Simulation summary

Na2Te2O5 in C2/c, No. 15, Pr_Na center, Wyckoff position 8f (0.17, 0.01, 0.71), at the chemical potential limit most favorable to the defect by r2SCAN with HSE06 band edges (remark: further charges may be stable) → formation energy (charge +2, Fermi level at VBM) -2.20 eV, formation energy (charge +1, Fermi level at VBM) 0.54 eV, formation energy (charge 0, Fermi level at VBM) 2.91 eV
Sr2InTaO6 in C2/m, No. 12, Sn_In center, in the growth environment that most promotes this defect by r2SCAN with HSE06 band edges → formation energy (charge +1, Fermi level at VBM) -3.51 eV
CaIr2P2 in P3221, interstitial H, in the growth that favours it most by r2SCAN with HSE06 band edges (remark: further charges may be stable) → formation energy (charge +1, Fermi level at VBM) 0.91 eV, formation energy (charge -1, Fermi level at VBM) 2.32 eV
In(SeO3)(OH) in P-1, No. 2, Zr_In center, 2i site, fractional coordinates 0.31, 0.69, 0.49, growth regime where this defect forms most readily by r2SCAN with HSE06 band edges → formation energy (charge +1, Fermi level at VBM) -1.89 eV, formation energy (charge 0, Fermi level at VBM) 2.27 eV, formation energy (charge -1, Fermi level at VBM) 6.17 eV